Calculated properties

We ran r2SCAN meta-GGA on Ce3ReN6 (#36) and found that its energy above hull (E_hull) is 0.0 meV per atom, its cohesion energy is 6.15 eV/atom, its density of states at the Fermi level is 0.65 per eV per atom, its bare electronic specific heat coefficient γ is 15.2 mJ/(mol K²), its mass density is 7.46 g/cm3 and its SOC-corrected formation energy is -1.324 eV/atom.

When MgPd2Zn2 (P4/mbm) is calculated with r2SCAN meta-GGA, the energy above hull (E_hull) is 85 meV per atom, the cohesion energy is 3.06 eV/atom, the density of states at the Fermi level is 0.32 per eV per atom, the bare electronic specific heat coefficient γ is 3.80 mJ/(mol K²) and the mass density is 7.91 g/cm3.

We ran r2SCAN meta-GGA on LaIr2P (#180) and found that its energy above hull (E_hull) is 0.0 meV per atom, its cohesion energy is 6.49 eV/atom, its density of states at the Fermi level is 0.25 per eV per atom, its bare electronic specific heat coefficient γ is 2.36 mJ/(mol K²), its mass density is 12.23 g/cm3 and its SOC-corrected formation energy is -1.079 eV/atom.

We ran r2SCAN meta-GGA on Sr3PdGa3Ge2 (#189) and found that its energy above hull (E_hull) is 129 meV per atom, its cohesion energy is 3.44 eV/atom, its density of states at the Fermi level is 0.43 per eV per atom, its bare electronic specific heat coefficient γ is 9.09 mJ/(mol K²) and its mass density is 5.79 g/cm3.

When Ta3NbC (#12) is calculated with r2SCAN meta-GGA, the energy above hull (E_hull) is 90 meV per atom, the cohesion energy is 7.91 eV/atom, the density of states at the Fermi level is 0.59 per eV per atom, the bare electronic specific heat coefficient γ is 7.00 mJ/(mol K²), the mass density is 13.77 g/cm3 and the SOC-corrected formation energy is -0.336 eV/atom.

We ran r2SCAN meta-GGA on Ti3Cu2Zn (#10) and found that its energy above hull (E_hull) is 32 meV per atom, its cohesion energy is 4.04 eV/atom, its density of states at the Fermi level is 0.55 per eV per atom, its bare electronic specific heat coefficient γ is 7.80 mJ/(mol K²) and its mass density is 6.37 g/cm3.

We ran r2SCAN meta-GGA on Pt5Sb (#65) and found that its energy above hull (E_hull) is 74 meV per atom, its cohesion energy is 5.26 eV/atom, its density of states at the Fermi level is 0.79 per eV per atom, its bare electronic specific heat coefficient γ is 11.16 mJ/(mol K²), its mass density is 18.83 g/cm3 and its SOC-corrected formation energy is -0.071 eV/atom.

When Y8P4Se3S (#166) is calculated with r2SCAN meta-GGA, the energy above hull (E_hull) is 4 meV per atom, the cohesion energy is 5.63 eV/atom, the density of states at the Fermi level is 0.35 per eV per atom, the bare electronic specific heat coefficient γ is 13.3 mJ/(mol K²) and the mass density is 4.95 g/cm3.

We ran r2SCAN meta-GGA on Zn2In2F7 (#12) and found that its energy above hull (E_hull) is 102 meV per atom, its cohesion energy is 3.60 eV/atom, its density of states at the Fermi level is 0.16 per eV per atom, its bare electronic specific heat coefficient γ is 4.2 mJ/(mol K²) and its mass density is 5.54 g/cm3.

We ran r2SCAN meta-GGA on Ti2PdAl (#65) and found that its energy above hull (E_hull) is 47 meV per atom, its cohesion energy is 4.77 eV/atom, its density of states at the Fermi level is 0.63 per eV per atom, its bare electronic specific heat coefficient γ is 5.92 mJ/(mol K²) and its mass density is 6.01 g/cm3.

When HfPdAs (#139) is calculated with r2SCAN meta-GGA, the energy above hull (E_hull) is 107 meV per atom, the cohesion energy is 5.28 eV/atom, the density of states at the Fermi level is 0.36 per eV per atom, the bare electronic specific heat coefficient γ is 2.52 mJ/(mol K²), the mass density is 11.65 g/cm3 and the SOC-corrected formation energy is -0.829 eV/atom.

When Y2NiP2 (#194) is calculated with r2SCAN meta-GGA, the energy above hull (E_hull) is 17 meV per atom, the cohesion energy is 5.47 eV/atom, the density of states at the Fermi level is 0.31 per eV per atom, the bare electronic specific heat coefficient γ is 3.60 mJ/(mol K²) and the mass density is 5.19 g/cm3.